Calculated properties

Crystal	Symmetry	Method	Result
TaZrHfN3	#15	HSE	conventional cell volume 270.6 Å³; number of formula units Z 4
ZrNF	#166	r2SCAN+rVV10	unit cell volume (hexagonal axes, Z = 6) 233.6 Å³
InAg2BSe4	#82	r²SCAN	unit-cell volume 375.8 Å³; number of formula units Z 2
V5Nb	#164	HSE	conventional cell volume (6 atoms) 83.10 Å³